First-principles data

* triclinic ordered ZrSe2.5S0.5 (space group P-1): r2SCAN+rVV10 total magnetic moment per atom 0.00 Bohr magnetons per atom
* hexagonal BaLiSb (space group P63/mmc): r2SCAN+rVV10 theoretical density 4.66 g cm⁻³, signed distance to the hull of all other phases (positive above) -69 meV/atom, cohesive energy per atom 3.36 eV per atom
* cubic ordered K2Se0.75S0.25 (space group Pm-3m): DFT (PBEsol) volume per atom 35.4 Å3/atom
* NbWSe3Te (space group Pm), P substituting for Se (site 4 of 6), 16.7% P: PBE+D3(BJ) DOS within ~0.4 eV of EF 0.420 states/eV per atom